DFT results

With r²SCAN, we obtain for Zr₃Fe₈Ga (#156) a log moment slope with log volume of 1.12 and a hydrostatic bulk modulus of 134 GPa.
With r2SCAN+rVV10, we obtain for V₃Te₂ (#139) a log moment slope with log volume of 2.33 and a hydrostatic bulk modulus of 40.7 GPa.